Simulation summary

r2SCAN run on tetragonal Gd₂SnH₂ (space group I4/mmm, No. 139), 155Gd Mössbauer spectrum finished: Gd isomer shift relative to the SmPd₃ source = 0.52 mm/s, Gd Mössbauer quadrupole coupling constant e²qQ = 2.64 mm/s, V_zz(Gd) = 5.99 ×10²¹ V/m², EFG asymmetry parameter η at the Gd site = 0.01
r2SCAN run on monoclinic CaGd₂B₁₀O₁₉ (space group C2, No. 5), 155Gd Mössbauer spectrum finished: Gd isomer shift relative to the SmPd₃ source = 0.64 mm/s, Gd Mössbauer quadrupole coupling constant e²qQ = -6.67 mm/s, V_zz(Gd) = -15.2 ×10²¹ V/m², EFG asymmetry parameter η at the Gd site = 0.40
r2SCAN run on B2 GdZn, 155Gd Mössbauer spectrum finished: Gd isomer shift relative to the SmPd₃ source = 0.26 mm/s, Gd Mössbauer quadrupole coupling constant e²qQ = 0.00 mm/s
r2SCAN run on monoclinic CsGdBeF₆ (space group P2₁/m, No. 11), 155Gd Mössbauer spectrum finished: Gd isomer shift relative to the SmPd₃ source = 0.62 mm/s, Gd Mössbauer quadrupole coupling constant e²qQ = 3.28 mm/s, V_zz(Gd) = 7.45 ×10²¹ V/m², EFG asymmetry parameter η at the Gd site = 0.84